Calculated properties

crystal; space group; theory; volume of the unit cell (20 atoms) [Å³]
CsKBe2Br6; Cm; PET-OMat-S+D3(BJ) (machine-learned potential); 614.9